Simulation summary

Formula	Space group	System	Theory	Remark	Result	experiment
orthorhombic Cu₂CdPbO₂Te₂	No. 42	under an applied pressure of 2 GPa	r2SCAN	-	density ρ 7.416 g/cm³; average nearest-neighbor distance 2.194 Å; mean bond length between the O site and its 4 nearest neighbours 2.120 Å	-
amorphous Si0.51Ca0.49O0.85N0.44	-	-	r2SCAN+rVV10	a learned potential made the glass	density ρ 2.901 g/cm³; elastic modulus (E) 97.108 GPa; mean cation coordination number 5.008; average bond length d_avg 2.120 Å; formation energy per atom -2.543 eV atom⁻¹	-
trigonal Ti₅VAl₂C₄	No. 164	-	r2SCAN	-	density ρ 4.387 g/cm³; average nearest-neighbor distance 2.216 Å; unit-cell edge length a 3.052 Å; c-axis length 18.41 Å; mean bond length between the V site and its 6 nearest neighbours 2.127 Å	-
monoclinic PdV₂S₆	No. 12	-	r2SCAN+rVV10	-	density ρ 4.21 g/cm³; energy above the lowest-energy combination of other phases 70 meV per atom; crystal binding energy relative to isolated atoms 4.39 eV atom⁻¹; DOS at EF 0.15 per eV per atom	-
orthorhombic Sc₃InO₄Cl₂Br₂	No. 42	-	r2SCAN+D3(BJ)	-	density ρ 3.843 g/cm³; average nearest-neighbor distance 2.239 Å; unit-cell edge length a 7.068 Å; lattice constant b 7.918 Å; c-axis length 16.81 Å; average distance between Sc and its 4 nearest neighbours 2.101 Å	-
tetragonal C₈H₂₄O₄P₂S	No. 137	-	r2SCAN+rVV10	-	density ρ 1.45 g/cm³	-
orthorhombic Cd₂Zn₃In₂Ga₃As₅S₅	No. 25	-	r2SCAN	-	density ρ 4.96 g/cm³; crystal binding energy relative to isolated atoms 3.09 eV atom⁻¹	-
monoclinic K₃CoF₆ (tripotassium hexafluorocobaltate)	No. 12	-	r2SCAN+U	-	density ρ 2.96 g/cm³	K3CoF6 (cubic, Fm-3m): density = 3.11 g/cm³
rhombohedral NaScSeTe	No. 160	-	r2SCAN	-	density ρ 4.413 g/cm³; average nearest-neighbor distance 2.860 Å; unit-cell edge length a 4.073 Å; c-axis length 21.57 Å; mean bond length between the Sc site and its 6 nearest neighbours 2.840 Å	-
orthorhombic Y₂ThCo	No. 62	-	r2SCAN	-	density ρ 7.25 g/cm³; energy above the lowest-energy combination of other phases -23 meV per atom; crystal binding energy relative to isolated atoms 4.83 eV atom⁻¹; DOS at EF 0.87 per eV per atom	-
tetragonal CuBe₂GaS₄	No. 82	-	r2SCAN	-	density ρ 3.55 g/cm³; energy above the lowest-energy combination of other phases 16 meV per atom; crystal binding energy relative to isolated atoms 4.22 eV atom⁻¹	-
Pt5In	Cmmm	-	r2SCAN	-	density ρ 19.00 g/cm³; energy above the lowest-energy combination of other phases 4 meV per atom; crystal binding energy relative to isolated atoms 5.42 eV atom⁻¹; DOS at EF 0.97 per eV per atom	-